Calculated properties

[r2SCAN+D3(BJ)] ScBi₃Sb₂Te₉ (P3m1, No. 156): volume of the conventional unit cell (15 atoms) = 500.9 Å³, volume per atom = 33.39 Å³
[PBEsol] SrAuIn (Pnma): volume of the conventional unit cell = 306.0 Å³, number of formula units Z = 4
[r2SCAN] PbF₂ (P-62m, No. 189): volume of the conventional unit cell (9 atoms) = 139.6 Å³, volume per atom = 15.51 Å³
[LDA] In₄GaAs₅ (Imm2, No. 44): volume of the conventional unit cell = 529.7 Å³, number of atoms in the cell = 20, volume per atom = 26.49 Å³
[AM05] Cr₇C₃ (Pnma, No. 62): volume of the conventional unit cell (Z = 4) = 362.0 Å³
[PET-MAD-S 1.6 (machine-learned potential)] MgGe₂ (I4/mmm, No. 139): volume of the conventional unit cell = 114.5 Å³, number of formula units Z = 2
[r2SCAN+U] Sr₃TiTaO₇ (Imm2, No. 44): volume of the conventional unit cell = 326.9 Å³, number of atoms in the cell = 24
[r2SCAN+rVV10] Li₄MgSb₂ (R3m, No. 160): volume of the conventional unit cell (hexagonal axes) = 425.0 Å³, number of formula units Z = 3